Simulation summary

compound	symmetry	case	method	result
monoclinic NaCoGeO4	#12	no spin	r²SCAN	density 5.53 g/cm3; crystal binding energy relative to isolated atoms 4.52 eV atom⁻¹
tetragonal Ca2LaPbN (calcium lanthanum lead nitride)	#123	-	GGA-PBE	density 5.83 g/cm3; energy relative to competing phases -70 meV atom⁻¹; crystal binding energy relative to isolated atoms 4.18 eV atom⁻¹; density of states at the Fermi level 0.04 per eV per atom